According to MACE-MPA-0+D3(BJ) (machine-learned potential), fluorite-type mercuric fluoride has a volume of the conventional unit cell (12 atoms) of 179.2 Å³.
According to PET-OMat-S (machine-learned potential), BP (boron phosphide) [P63/mmc] has a volume of the conventional unit cell of 41.50 Å³ and a number of atoms in the cell of 4.
According to PBEsol, Co2NiCu2Al5 [P4mm] has a volume of the conventional unit cell of 120.0 Å³, a number of atoms in the cell of 10 and a volume per atom of 12.00 Å³.
At the r2SCAN level, Co7Pt2B [Cmcm] shows a volume of the conventional unit cell (40 atoms) of 456.0 Å³.
At the TM level, Ba3Mg3SbAs2H3 [R3] shows a volume of the conventional unit cell (hexagonal axes, Z = 3) of 815.7 Å³.
At the r2SCAN level, Pd9B [R-3] shows a volume of the conventional unit cell (hexagonal axes, 30 atoms) of 429.0 Å³.
At the r²SCAN+rVV10 level, BeHg2Zn2Se5 [I-4m2] shows a volume of the conventional unit cell of 472.5 Å³, a number of formula units Z of 2 and a volume per atom of 23.62 Å³.
According to LAK, Sc2S [P-3m1] has a volume of the conventional unit cell of 64.58 Å³, a number of atoms in the cell of 3 and a volume per atom of 21.53 Å³.
According to HSE06, MnPt8 [I4/mmm] (remark: doubtful) has a volume of the conventional unit cell (Z = 2) of 272.2 Å³.
According to r2SCAN, LiInSn2 [P4/mmm] has a volume of the conventional unit cell of 96.24 Å³ and a number of formula units Z of 1.
At the r²SCAN+rVV10 level, MnNiP [P4/nmm] (remark: doubtful) shows a volume of the conventional unit cell of 71.84 Å³ and a number of atoms in the cell of 6.
At the PBEsol level, K9NTe3 [Pm-3m] shows a volume of the conventional unit cell of 467.1 Å³ and a number of formula units Z of 1.
According to r2SCAN, LaNiCuAl5 [Imm2] has a volume of the conventional unit cell of 275.8 Å³ and a number of atoms in the cell of 16.
According to r²SCAN+U, Li2CrSnF6 [P1] has a volume of the conventional unit cell (Z = 1) of 130.8 Å³.
According to LDA, cubic perovskite barium titanate has a volume of the conventional unit cell (5 atoms) of 61.45 Å³.
At the r2SCAN level, MgZn2N2 [P-3m1] shows a volume of the conventional unit cell (5 atoms) of 54.39 Å³.